crystal & space group & method & result \\
\hline
Al$_5$Fe$_6$Ga & Cmmm, No. 65 & r2SCAN & conventional cell volume (24 atoms) 306.7 Å³; volume per atom 12.78 Å³ \\
AsIn$_2$N & P3m1, No. 156 & PBEsol & cell volume 85.12 Å³; number of formula units Z 1 \\
Bi$_2$PdPt & P-3m1, No. 164 & PBEsol & cell volume (Z = 1) 89.43 Å³ \\
wurtzite GaP & P63mc & PET-MAD-S 1.6 (machine-learned potential) & volume of the unit cell 80.95 Å³; number of formula units Z 2 \\
Mo2CoP & Amm2 & r2SCAN & volume of the conventional unit cell 105.7 Å³; number of formula units Z 2 \\
Ba$_2$Cu$_2$F$_{12}$Fe & P-1, No. 2 & r²SCAN+U & volume of the conventional unit cell (17 atoms) 225.9 Å³; volume per atom 13.29 Å³ \\
Al$_4$GaPSb$_4$ & R3m, No. 160 & r²SCAN+SOC & volume of the unit cell (hexagonal axes) 823.0 Å³; number of atoms in the cell 30 \\
BaSrIn6 & Pmm2 & r2SCAN & cell volume 243.4 Å³; number of atoms in the cell 8 \\
Ta3Te & C2/m & r2SCAN & cell volume (64 atoms) 1434 Å³ \\
LuSe$_2$Tl & P6$_3$/mmc, No. 194 & r²SCAN+rVV10 & cell volume 220.2 Å³; number of atoms in the cell 8 \\
As$_2$SSe$_2$ & C2/m, No. 12 & rVV10 & unit cell volume (Z = 4) 487.0 Å³ \\
CaIr$_5$P$_2$ & Immm, No. 71 & r2SCAN & unit cell volume 247.8 Å³; number of atoms in the cell 16 \\
Au$_7$Sn & C2/m, No. 12 & r2SCAN & cell volume 291.5 Å³; number of atoms in the cell 16 \\
Mo$_6$PbRh & Pm-3, No. 200 & PBEsol & conventional cell volume (8 atoms) 126.7 Å³ \\
wurtz-stannite Cu$_2$FeS$_4$Si & - & r2SCAN & conventional cell volume (16 atoms) 286.1 Å³ \\
SrPtGa6 & P4/mmm & r²SCAN+rVV10 & volume of the conventional unit cell (8 atoms) 153.2 Å³; volume per atom 19.15 Å³ \\